## wolframite-type MoMgO4, hydrogen interstitial defect
r²SCAN with HSE06 band edges results
remark: further charges may be stable
zero-phonon transition energy for hole capture by the q = 0 defect: 3.06 eV
reorganization energy for hole capture by the q = 0 defect: 0.85 eV
avg. phonon energy (h⁺ capture at q = 0): 84 meV
lower bound on the Huang–Rhys factor S for hole capture in charge state 0: 10.1
classical barrier for nonradiative hole capture in charge state 0: 1.45 eV
luminescence peak if a centre of charge 0 captures a hole radiatively: 2.21 eV

## InLiCs2Br6 in R-3m
r²SCAN+rVV10 results
energy above the hull (EAH): 6 meV atom⁻¹
E_coh per atom: 3.11 eV per atom
density ρ: 4.50 g cm⁻³